DFT results

Calculations on Ti vacancy in Li2Ti6O13 (C2/m) (site 4i at 0.23 0 0.77, in the growth that favours it most) with r²SCAN with HSE06 band edges (remark: further charges may be stable) yield a defect formation energy E^f for a mid-gap Fermi level of 3.86 eV.

Calculations on Zn3MnF8 (Cm) with r²SCAN+U yield an elastic stiffness constant C46 of -0.7 GPa.

With DFT-HSE06, we obtain for La5Mo2O12(010) surface (P1, triclinic) (2 La termination above 4 O, from the bulk band edges) a surface EA of 0.64 eV.

With DFT-r2SCAN, we obtain for the (0001) surface of MoPt3Pd3 (P63/m) (6.7 Å film) a WF of 5.22 eV.